First-principles data

formula, space group, experimental value, method, remark, ΔHf [eV/atom]
As2O5, No. 19, formation enthalpy = -921 kJ/mol (298 K), "MACE-MPA-0 (a learned potential that was trained on PBE), at its own relaxed structure and not DFT's", -, -1.00
Re2TaTe8W, No. 44, -, rev-vdW-DF2, -, 0.00
Nb4Pd3PtSi8, No. 121, -, DFT (PBEsol), -, -0.58
AlAm3S6, No. 36, -, r2SCAN meta-GGA, -, -1.82
AuInMoS4, No. 3, -, r2SCAN+rVV10, -, -0.64
Ni2S6Te, No. 162, -, HSE06 hybrid DFT, doubtful: it includes the strain energy of another functional's geometry, 0.05
Bi2Cs2MgSr, No. 115, -, MS-B86bl, -, -0.57
B20 CoGe, No. 198, -, rVV10, doubtful: it includes the strain energy of another functional's geometry, -0.09
Br6GeSr, No. 166, -, DFT (PBEsol), -, -1.21
CHfZr5, No. 8, -, DFT (PBEsol), -, -0.23
ordered Hg0.5Cd0.5P2, No. 7, -, r2SCAN meta-GGA, -, -0.11
IPTe, No. 156, -, vdW-DF3-opt1, -, -0.13
Cd3Hg5S7Se, P3m1, -, PET-OMat-S (machine-learned potential), -, -0.32
Au2PtY, No. 139, -, r2SCAN meta-GGA, -, -0.82
Al2CuNi, No. 44, -, r2SCAN meta-GGA, -, -0.32
cristobalite-like BO4P, -, -, optB86b-vdW, -, -2.39